Simulation summary

[GGA-PBEsol] Ba₂IrAuN (P4/mmm, #123): unit-cell volume (5 atoms) = 120.7 Å³